Calculated properties

Compound, Symmetry, Case, Functional, Remark, Result
cubic LuAgRb₂I₆, Fm3̄m, -, HSE06, -, theoretical band gap 3.2 eV
(1 0 0) monoclinic Ti₃Ba₂O₈ surface, C2/m, "Ba-terminated, with O beneath", r²SCAN, -, surface energy 0.8 J/m²
monoclinic AuLaS₂, C2/m, -, LDA, -, lowest optical phonon at the zone centre (negative if imaginary) 41.99 cm⁻¹
δ-SnAu, P6₃/mmc, -, r²SCAN, -, elastic constant (C11) 108 GPa; elastic constant (C12) 80.1 GPa; elastic constant (C13) 60.3 GPa; elastic constant (C33) 158 GPa; elastic constant (C44) 27.4 GPa
tetragonal Ga₂YLa, P4/mmm, -, r²SCAN, -, states at the Fermi level per eV per atom of its element (La 5d) 0.56; states at the Fermi level per eV per atom of its element (La 4f) 0.12; states at the Fermi level per eV per atom of its element (Y 4d) 0.46; states at the Fermi level per eV per atom of its element (Ga 4s) 0.050; states at the Fermi level per eV per atom of its element (Ga 4p) 0.29
tetragonal Hf₂ON₂, I4/mmm, substitutional C on the O site (C_{O}), r2SCAN with HSE06 band edges, -, emission width at 300 K (hole capture at charge -1) 0.46 eV
monoclinic RbN₂H₆Se, C2/c, -, r2SCAN+rVV10, -, interband ε2 (0.5 eV) 0.01; interband ε2 (0.75 eV) 0.00; interband ε2 (1 eV) 0.00; interband ε2 (1.25 eV) 0.00; interband ε2 (1.5 eV) 0.00; interband ε2 (2 eV) 0.04
trigonal AlAgP₂S₆, P3̄1c, -, r2SCAN+rVV10, -, net magnetic moment 0.0 μB per atom
tetragonal NbTiAs, P4/nmm, using the TiNbSb cell parameters, HISS, -, theoretical band gap 0.0 eV
amorphous Zr78Ni22, -, -, r²SCAN, a learned potential made the glass, harmonic heat capacity (100 K) 0.215 J/(g K); harmonic heat capacity (150 K) 0.255 J/(g K); harmonic heat capacity (200 K) 0.272 J/(g K); harmonic heat capacity (250 K) 0.280 J/(g K); harmonic heat capacity (300 K) 0.285 J/(g K); harmonic heat capacity (400 K) 0.290 J/(g K)
CuP2O6, C2/c, at 300 K, r²SCAN, -, median speed (heat carriers) 1.8 km/s
monoclinic FeCa₂N₂, C2/m, -, r²SCAN, -, largest spin moment within a sphere 2.59 μB
orthorhombic LaAsTe, Pnma, -, r2SCAN+rVV10, -, distance to the next valence band 0.00 eV
NiB on AlN(000-1), -, -, r2SCAN with HSE06 band edges, this method failed its lab check, electron barrier 2.16 eV; hole barrier 3.45 eV
hexagonal NbWS₂Se₂, P6̄m2, -, BEEF-vdW, without LO-TO splitting, highest zone-center phonon frequency 398 cm⁻¹
MgCd3Te4, P-43m, "Cd on Mg's site, in the growth that favours it most", r2SCAN+rVV10 with HSE06 band edges, -, formation energy with Fermi level in mid gap -0.02 eV